Ni2PdPtFe4 [Pmm2] by EAM (force field) => volume of the unit cell 96.70 Å³, number of atoms in the cell 8
HfNF [Pmn21] by PBE => unit-cell volume 84.00 Å³, number of atoms in the cell 6
CdAg5 [C2/m] by PBEsol => conventional cell volume 205.2 Å³, number of formula units Z 2, volume per atom 17.10 Å³
NbAgCu4 [F-43m] by HISS => unit cell volume 323.3 Å³, number of formula units Z 4
CeTlNa2I6 [R3] by r²SCAN+U => unit cell volume (hexagonal axes) 1293 Å³, number of formula units Z 3
C15 Fe2Zr by SevenNet-0 (machine-learned potential) => unit cell volume 350.3 Å³, number of formula units Z 8, volume per atom 14.60 Å³
Ba3FeN3 [P63/m] by r²SCAN+rVV10 => unit cell volume (14 atoms) 307.7 Å³
Cd2SeTe [Amm2] by PBE => unit cell volume 228.9 Å³, number of formula units Z 2, volume per atom 28.61 Å³
BCT-ZnO by PBE => cell volume V 103.9 Å³, number of formula units Z 4
MgScPd5Pt [I212121] by HSE06 => cell volume (Z = 4) 496.8 Å³
BaS3 [Aea2] by r²SCAN+rVV10 => volume of the conventional unit cell (16 atoms) 445.0 Å³
Pt3TaSc2 [Immm] by SevenNet-l3i5 (machine-learned potential) => volume of the unit cell 222.7 Å³, number of atoms in the cell 12, volume per atom 18.55 Å³
Sc3Ni2Zn [P4/mmm] by HISS => volume of the unit cell 99.67 Å³, number of atoms in the cell 6, volume per atom 16.61 Å³
Cr2Sc2Ba3As2O5 [I4/mmm] by PBEsol => cell volume V 481.5 Å³, number of atoms in the cell 28
GePtO4 [I4_1md] by r2SCAN => volume of the unit cell (Z = 4) 242.7 Å³
Zn3STe2 [Imm2] by PBEsol => volume of the conventional unit cell 296.5 Å³, number of atoms in the cell 12
ordered PbS0.5Se0.5 [P4/mmm] by revPBE => volume of the unit cell 117.0 Å³, number of atoms in the cell 4
NiMnYGe2 [I-4m2] by PET-OMat-S (machine-learned potential) => unit cell volume (10 atoms) 168.4 Å³, volume per atom 16.84 Å³
ScGd3O6 [Cmc2_1] by r²SCAN+rVV10 => unit-cell volume (Z = 4) 556.8 Å³, volume per atom 13.92 Å³
ordered AgGa0.5Al0.5O2 [C2/m] by PBEsol => unit cell volume (16 atoms) 173.6 Å³
Au2KCsS2 [Amm2] by r²SCAN+rVV10 => unit cell volume 356.5 Å³, number of formula units Z 2, volume per atom 29.71 Å³
VTa2WC3 [R3m] by HSE06 => volume of the conventional unit cell (hexagonal axes, Z = 3) 236.2 Å³
NbO [Pm-3m] by LDA => conventional cell volume (Z = 3) 72.21 Å³, volume per atom 12.04 Å³
Ir2PdHgO6 [Cmmm] by r2SCAN => cell volume V 236.8 Å³, number of formula units Z 2, volume per atom 11.84 Å³